β-molybdenum digermanide (I4/mmm, No. 139)
functional: Meep, on r²SCAN
wire-grid polarisation extinction ratio for 365 nm light: 43.2 dB
365 nm transmittance as a wire-grid polarizer: 63 %

orthorhombic B6RhSc2 (Pbam, No. 55)
functional: Meep, on r²SCAN
wire-grid polarisation extinction ratio for 365 nm light: 29.9 dB
365 nm transmittance as a wire-grid polarizer: 65 %